Calculated properties

Q: What does r2SCAN give for tetragonal CaB2C2 in I4/mcm, No. 140?
A: The lattice thermal conductivity along a at 300 K by the Boltzmann equation in r2SCAN is 45.40 W/(m K), the lattice thermal conductivity along b at 300 K by the Boltzmann equation in r2SCAN is 45.40 W/(m K), the lattice thermal conductivity along c at 300 K by the Boltzmann equation in r2SCAN is 14.42 W/(m K), the free path beyond which half of the heat is carried at 300 K by the Boltzmann equation in r2SCAN is 27.3 nm, the mean lattice thermal conductivity with one isotope of each element at 300 K by the Boltzmann equation in r2SCAN is 39.23 W/(m K) and the share of the heat-carrying phonons' scattering that is by four-phonon collisions at 300 K by the Boltzmann equation in r2SCAN is 7.0 %.

Task: estimate the r2SCAN+rVV10 result for monoclinic Sn2Cd2Sb3P in C2, No. 5 (remark: without scattering by electrons).
Answer: lattice thermal conductivity along a at 300 K by the Boltzmann equation in r2SCAN 4.36 W/(m K), lattice thermal conductivity along b at 300 K by the Boltzmann equation in r2SCAN 4.49 W/(m K), lattice thermal conductivity along c at 300 K by the Boltzmann equation in r2SCAN 4.34 W/(m K), mean lattice thermal conductivity with one isotope of each element at 300 K by the Boltzmann equation in r2SCAN 4.43 W/(m K) and lattice thermal conductivity in its best direction at 300 K by the Boltzmann equation in r2SCAN 4.49 W/(m K)

Q: What does r2SCAN give for orthorhombic ZnCu2SiSe4 in Pmn21, No. 31?
A: The lattice thermal conductivity along a at 300 K by the Boltzmann equation in r2SCAN is 4.93 W/(m K), the lattice thermal conductivity along b at 300 K by the Boltzmann equation in r2SCAN is 4.31 W/(m K), the lattice thermal conductivity along c at 300 K by the Boltzmann equation in r2SCAN is 5.45 W/(m K), the free path beyond which half of the heat is carried at 300 K by the Boltzmann equation in r2SCAN is 170.7 nm, the mean lattice thermal conductivity with one isotope of each element at 300 K by the Boltzmann equation in r2SCAN is 4.94 W/(m K) and the share of the heat-carrying phonons' scattering that is by four-phonon collisions at 300 K by the Boltzmann equation in r2SCAN is 12.3 %.

Task: estimate the r2SCAN result for tetragonal La2SrTe4 in I-42d, No. 122.
Answer: lattice thermal conductivity along a at 300 K by the Boltzmann equation in r2SCAN 1.02 W/(m K), lattice thermal conductivity along b at 300 K by the Boltzmann equation in r2SCAN 1.02 W/(m K), lattice thermal conductivity along c at 300 K by the Boltzmann equation in r2SCAN 1.05 W/(m K), free path beyond which half of the heat is carried at 300 K by the Boltzmann equation in r2SCAN 8.0 nm, mean lattice thermal conductivity with one isotope of each element at 300 K by the Boltzmann equation in r2SCAN 1.04 W/(m K) and share of the heat-carrying phonons' scattering that is by four-phonon collisions at 300 K by the Boltzmann equation in r2SCAN 9.5 %

Q: What does r2SCAN give for CeHf3O8 in P-1?
A: The lattice thermal conductivity along a at 300 K by the Boltzmann equation in r2SCAN is 3.34 W/(m K), the lattice thermal conductivity along b at 300 K by the Boltzmann equation in r2SCAN is 3.53 W/(m K), the lattice thermal conductivity along c at 300 K by the Boltzmann equation in r2SCAN is 2.95 W/(m K), the free path beyond which half of the heat is carried at 300 K by the Boltzmann equation in r2SCAN is 12.9 nm, the mean lattice thermal conductivity with one isotope of each element at 300 K by the Boltzmann equation in r2SCAN is 3.29 W/(m K) and the share of the heat-carrying phonons' scattering that is by four-phonon collisions at 300 K by the Boltzmann equation in r2SCAN is 7.9 %.

Q: What does r2SCAN give for orthorhombic ZnLaCsTe3 in Cmcm, No. 63?
A: The lattice thermal conductivity along a at 300 K by the Boltzmann equation in r2SCAN is 1.15 W/(m K), the lattice thermal conductivity along b at 300 K by the Boltzmann equation in r2SCAN is 0.27 W/(m K), the lattice thermal conductivity along c at 300 K by the Boltzmann equation in r2SCAN is 0.63 W/(m K), the free path beyond which half of the heat is carried at 300 K by the Boltzmann equation in r2SCAN is 8.7 nm, the mean lattice thermal conductivity with one isotope of each element at 300 K by the Boltzmann equation in r2SCAN is 0.69 W/(m K) and the share of the heat-carrying phonons' scattering that is by four-phonon collisions at 300 K by the Boltzmann equation in r2SCAN is 13.5 %.

Q: What does r2SCAN give for SbO2F in Cc?
A: The lattice thermal conductivity along a at 300 K by the Boltzmann equation in r2SCAN is 13.91 W/(m K), the lattice thermal conductivity along b at 300 K by the Boltzmann equation in r2SCAN is 9.66 W/(m K), the lattice thermal conductivity along c at 300 K by the Boltzmann equation in r2SCAN is 11.53 W/(m K), the free path beyond which half of the heat is carried at 300 K by the Boltzmann equation in r2SCAN is 39.8 nm, the mean lattice thermal conductivity with one isotope of each element at 300 K by the Boltzmann equation in r2SCAN is 13.01 W/(m K) and the share of the heat-carrying phonons' scattering that is by four-phonon collisions at 300 K by the Boltzmann equation in r2SCAN is 4.0 %.

Task: estimate the r2SCAN result for monoclinic LaCN2Cl in P21/m, No. 11.
Answer: lattice thermal conductivity along a at 300 K by the Boltzmann equation in r2SCAN 4.01 W/(m K), lattice thermal conductivity along b at 300 K by the Boltzmann equation in r2SCAN 4.24 W/(m K), lattice thermal conductivity along c at 300 K by the Boltzmann equation in r2SCAN 2.83 W/(m K), free path beyond which half of the heat is carried at 300 K by the Boltzmann equation in r2SCAN 17.4 nm, mean lattice thermal conductivity with one isotope of each element at 300 K by the Boltzmann equation in r2SCAN 3.69 W/(m K) and share of the heat-carrying phonons' scattering that is by four-phonon collisions at 300 K by the Boltzmann equation in r2SCAN 6.7 %

Task: estimate the r2SCAN result for orthorhombic CuKS in Pnma, No. 62.
Answer: lattice thermal conductivity along a at 300 K by the Boltzmann equation in r2SCAN 1.12 W/(m K), lattice thermal conductivity along b at 300 K by the Boltzmann equation in r2SCAN 2.64 W/(m K), lattice thermal conductivity along c at 300 K by the Boltzmann equation in r2SCAN 1.24 W/(m K), free path beyond which half of the heat is carried at 300 K by the Boltzmann equation in r2SCAN 14.4 nm, mean lattice thermal conductivity with one isotope of each element at 300 K by the Boltzmann equation in r2SCAN 1.67 W/(m K) and share of the heat-carrying phonons' scattering that is by four-phonon collisions at 300 K by the Boltzmann equation in r2SCAN 18.6 %

Task: estimate the r2SCAN+rVV10 result for orthorhombic ZrAsS in Immm, No. 71 (remark: without scattering by electrons; metallic, and in good metals electrons carry most of the heat; the lattice part leaves out scattering by electrons, so may be too high).
Answer: lattice thermal conductivity along a at 300 K by the Boltzmann equation in r2SCAN 21.85 W/(m K), lattice thermal conductivity along b at 300 K by the Boltzmann equation in r2SCAN 17.84 W/(m K), lattice thermal conductivity along c at 300 K by the Boltzmann equation in r2SCAN 12.23 W/(m K), mean lattice thermal conductivity with one isotope of each element at 300 K by the Boltzmann equation in r2SCAN 17.97 W/(m K) and lattice thermal conductivity in its best direction at 300 K by the Boltzmann equation in r2SCAN 21.85 W/(m K)

Q: What does r2SCAN give for hexagonal InGdO3 (remark: without scattering by spins)?
A: The lattice thermal conductivity along a at 300 K by the Boltzmann equation in r2SCAN is 11.59 W/(m K), the lattice thermal conductivity along b at 300 K by the Boltzmann equation in r2SCAN is 11.59 W/(m K), the lattice thermal conductivity along c at 300 K by the Boltzmann equation in r2SCAN is 13.14 W/(m K), the mean lattice thermal conductivity with one isotope of each element at 300 K by the Boltzmann equation in r2SCAN is 12.30 W/(m K) and the lattice thermal conductivity in its best direction at 300 K by the Boltzmann equation in r2SCAN is 13.14 W/(m K).

Q: What does r2SCAN give for YTa3N6 in P21/m?
A: The lattice thermal conductivity along a at 300 K by the Boltzmann equation in r2SCAN is 1.77 W/(m K), the lattice thermal conductivity along b at 300 K by the Boltzmann equation in r2SCAN is 4.87 W/(m K), the lattice thermal conductivity along c at 300 K by the Boltzmann equation in r2SCAN is 1.54 W/(m K), the free path beyond which half of the heat is carried at 300 K by the Boltzmann equation in r2SCAN is 3.1 nm, the mean lattice thermal conductivity with one isotope of each element at 300 K by the Boltzmann equation in r2SCAN is 2.73 W/(m K) and the share of the heat-carrying phonons' scattering that is by four-phonon collisions at 300 K by the Boltzmann equation in r2SCAN is 14.2 %.

Task: estimate the r2SCAN result for chalcopyrite-type ZnSiP2.
Answer: lattice thermal conductivity along a at 300 K by the Boltzmann equation in r2SCAN 27.68 W/(m K), lattice thermal conductivity along b at 300 K by the Boltzmann equation in r2SCAN 27.68 W/(m K), lattice thermal conductivity along c at 300 K by the Boltzmann equation in r2SCAN 27.84 W/(m K), free path beyond which half of the heat is carried at 300 K by the Boltzmann equation in r2SCAN 517.7 nm, mean lattice thermal conductivity with one isotope of each element at 300 K by the Boltzmann equation in r2SCAN 28.70 W/(m K) and share of the heat-carrying phonons' scattering that is by four-phonon collisions at 300 K by the Boltzmann equation in r2SCAN 5.7 %

Task: estimate the r2SCAN result for LiPrO2 in P21/c.
Answer: lattice thermal conductivity along a at 300 K by the Boltzmann equation in r2SCAN 3.43 W/(m K), lattice thermal conductivity along b at 300 K by the Boltzmann equation in r2SCAN 2.68 W/(m K), lattice thermal conductivity along c at 300 K by the Boltzmann equation in r2SCAN 2.85 W/(m K), free path beyond which half of the heat is carried at 300 K by the Boltzmann equation in r2SCAN 27.3 nm, mean lattice thermal conductivity with one isotope of each element at 300 K by the Boltzmann equation in r2SCAN 3.03 W/(m K) and share of the heat-carrying phonons' scattering that is by four-phonon collisions at 300 K by the Boltzmann equation in r2SCAN 10.1 %

Q: What does r2SCAN give for triclinic Cd2P2O7 in P-1, No. 2?
A: The lattice thermal conductivity along a at 300 K by the Boltzmann equation in r2SCAN is 2.17 W/(m K), the lattice thermal conductivity along b at 300 K by the Boltzmann equation in r2SCAN is 1.51 W/(m K), the lattice thermal conductivity along c at 300 K by the Boltzmann equation in r2SCAN is 1.64 W/(m K), the free path beyond which half of the heat is carried at 300 K by the Boltzmann equation in r2SCAN is 10.0 nm, the mean lattice thermal conductivity with one isotope of each element at 300 K by the Boltzmann equation in r2SCAN is 1.77 W/(m K) and the share of the heat-carrying phonons' scattering that is by four-phonon collisions at 300 K by the Boltzmann equation in r2SCAN is 15.0 %.

Q: What does r2SCAN+rVV10 give for beta-Li2SO4 in P21/c?
A: The lattice thermal conductivity along a at 300 K by the Boltzmann equation in r2SCAN is 2.92 W/(m K), the lattice thermal conductivity along b at 300 K by the Boltzmann equation in r2SCAN is 3.45 W/(m K), the lattice thermal conductivity along c at 300 K by the Boltzmann equation in r2SCAN is 2.97 W/(m K), the free path beyond which half of the heat is carried at 300 K by the Boltzmann equation in r2SCAN is 25.9 nm, the mean lattice thermal conductivity with one isotope of each element at 300 K by the Boltzmann equation in r2SCAN is 3.08 W/(m K) and the share of the heat-carrying phonons' scattering that is by four-phonon collisions at 300 K by the Boltzmann equation in r2SCAN is 36.9 %.

Q: What does r2SCAN give for orthorhombic AuCuS in Cmcm, No. 63?
A: The lattice thermal conductivity along a at 300 K by the Boltzmann equation in r2SCAN is 4.25 W/(m K), the lattice thermal conductivity along b at 300 K by the Boltzmann equation in r2SCAN is 1.64 W/(m K), the lattice thermal conductivity along c at 300 K by the Boltzmann equation in r2SCAN is 3.09 W/(m K), the free path beyond which half of the heat is carried at 300 K by the Boltzmann equation in r2SCAN is 20.0 nm, the mean lattice thermal conductivity with one isotope of each element at 300 K by the Boltzmann equation in r2SCAN is 3.00 W/(m K) and the share of the heat-carrying phonons' scattering that is by four-phonon collisions at 300 K by the Boltzmann equation in r2SCAN is 20.9 %.

Q: What does r2SCAN+rVV10 give for tetradymite (Bi2Te2S)?
A: The lattice thermal conductivity along a at 300 K by the Boltzmann equation in r2SCAN is 2.71 W/(m K), the lattice thermal conductivity along b at 300 K by the Boltzmann equation in r2SCAN is 2.71 W/(m K), the lattice thermal conductivity along c at 300 K by the Boltzmann equation in r2SCAN is 0.76 W/(m K), the free path beyond which half of the heat is carried at 300 K by the Boltzmann equation in r2SCAN is 32.7 nm, the mean lattice thermal conductivity with one isotope of each element at 300 K by the Boltzmann equation in r2SCAN is 2.07 W/(m K) and the share of the heat-carrying phonons' scattering that is by four-phonon collisions at 300 K by the Boltzmann equation in r2SCAN is 10.5 %.

Task: estimate the r2SCAN result for orthorhombic Pt3CaO6 in Immm, No. 71.
Answer: lattice thermal conductivity along a at 300 K by the Boltzmann equation in r2SCAN 11.39 W/(m K), lattice thermal conductivity along b at 300 K by the Boltzmann equation in r2SCAN 9.94 W/(m K), lattice thermal conductivity along c at 300 K by the Boltzmann equation in r2SCAN 12.74 W/(m K), free path beyond which half of the heat is carried at 300 K by the Boltzmann equation in r2SCAN 66.9 nm, mean lattice thermal conductivity with one isotope of each element at 300 K by the Boltzmann equation in r2SCAN 11.43 W/(m K) and share of the heat-carrying phonons' scattering that is by four-phonon collisions at 300 K by the Boltzmann equation in r2SCAN 7.9 %

Task: estimate the r2SCAN result for tetragonal CuBS2 in I-42d, No. 122.
Answer: lattice thermal conductivity along a at 300 K by the Boltzmann equation in r2SCAN 11.00 W/(m K), lattice thermal conductivity along b at 300 K by the Boltzmann equation in r2SCAN 11.00 W/(m K), lattice thermal conductivity along c at 300 K by the Boltzmann equation in r2SCAN 12.84 W/(m K), free path beyond which half of the heat is carried at 300 K by the Boltzmann equation in r2SCAN 224.5 nm, mean lattice thermal conductivity with one isotope of each element at 300 K by the Boltzmann equation in r2SCAN 11.78 W/(m K) and share of the heat-carrying phonons' scattering that is by four-phonon collisions at 300 K by the Boltzmann equation in r2SCAN 8.0 %

Q: What does r2SCAN+rVV10 give for tetragonal Mg5TeSe4 in I-4m2, No. 119?
A: The lattice thermal conductivity along a at 300 K by the Boltzmann equation in r2SCAN is 13.49 W/(m K), the lattice thermal conductivity along b at 300 K by the Boltzmann equation in r2SCAN is 13.49 W/(m K), the lattice thermal conductivity along c at 300 K by the Boltzmann equation in r2SCAN is 7.44 W/(m K), the free path beyond which half of the heat is carried at 300 K by the Boltzmann equation in r2SCAN is 60.4 nm, the mean lattice thermal conductivity with one isotope of each element at 300 K by the Boltzmann equation in r2SCAN is 12.27 W/(m K) and the share of the heat-carrying phonons' scattering that is by four-phonon collisions in r2SCAN with dispersion forces at 300 K is 17.1 %.

Task: estimate the r2SCAN+rVV10 result for monoclinic AlMgAgTe3 in Cm, No. 8.
Answer: lattice thermal conductivity along a at 300 K by the Boltzmann equation in r2SCAN 1.96 W/(m K), lattice thermal conductivity along b at 300 K by the Boltzmann equation in r2SCAN 2.80 W/(m K), lattice thermal conductivity along c at 300 K by the Boltzmann equation in r2SCAN 1.94 W/(m K), free path beyond which half of the heat is carried at 300 K by the Boltzmann equation in r2SCAN 78.8 nm, mean lattice thermal conductivity with one isotope of each element at 300 K by the Boltzmann equation in r2SCAN 2.22 W/(m K) and share of the heat-carrying phonons' scattering that is by four-phonon collisions at 300 K by the Boltzmann equation in r2SCAN 25.0 %

Q: What does r2SCAN+rVV10 give for AuIn3Te5 in C222?
A: The lattice thermal conductivity along a at 300 K by the Boltzmann equation in r2SCAN is 0.34 W/(m K), the lattice thermal conductivity along b at 300 K by the Boltzmann equation in r2SCAN is 0.41 W/(m K), the lattice thermal conductivity along c at 300 K by the Boltzmann equation in r2SCAN is 0.43 W/(m K), the free path beyond which half of the heat is carried at 300 K by the Boltzmann equation in r2SCAN is 7.3 nm, the mean lattice thermal conductivity with one isotope of each element at 300 K by the Boltzmann equation in r2SCAN is 0.39 W/(m K) and the share of the heat-carrying phonons' scattering that is by four-phonon collisions at 300 K by the Boltzmann equation in r2SCAN is 28.0 %.

Q: What does r2SCAN+rVV10 give for rhombohedral SnInTe in R-3m, No. 166?
A: The lattice thermal conductivity along a at 300 K by the Boltzmann equation in r2SCAN is 6.09 W/(m K), the lattice thermal conductivity along b at 300 K by the Boltzmann equation in r2SCAN is 6.09 W/(m K), the free path beyond which half of the heat is carried at 300 K by the Boltzmann equation in r2SCAN is 81.8 nm, the mean lattice thermal conductivity with one isotope of each element at 300 K by the Boltzmann equation in r2SCAN is 4.54 W/(m K), the share of the heat-carrying phonons' scattering that is by four-phonon collisions at 300 K by the Boltzmann equation in r2SCAN is 15.0 % and the lattice thermal conductivity in its best direction at 300 K by the Boltzmann equation in r2SCAN is 6.09 W/(m K).

Q: What does r2SCAN give for triclinic NiAsO3 in P1, No. 1 (remark: without scattering by spins)?
A: The lattice thermal conductivity along a at 300 K by the Boltzmann equation in r2SCAN is 8.29 W/(m K), the lattice thermal conductivity along b at 300 K by the Boltzmann equation in r2SCAN is 5.33 W/(m K), the lattice thermal conductivity along c at 300 K by the Boltzmann equation in r2SCAN is 6.49 W/(m K), the mean lattice thermal conductivity with one isotope of each element at 300 K by the Boltzmann equation in r2SCAN is 6.69 W/(m K) and the lattice thermal conductivity in its best direction at 300 K by the Boltzmann equation in r2SCAN is 9.28 W/(m K).